Computed values

Crystal & Symmetry & Method & Result \\
\hline
Mo$_{5}$Mn$_{5}$Si$_{6}$ & #38 & r2SCAN meta-GGA & elastic constant C$_{44}$ 114 GPa; elastic constant C$_{55}$ 92.1 GPa; elastic constant C$_{66}$ 85.8 GPa \\
Ti$_{4}$PTe$_{5}$ & #12 & r2SCAN meta-GGA & elastic constant C$_{46}$ -3.5 GPa \\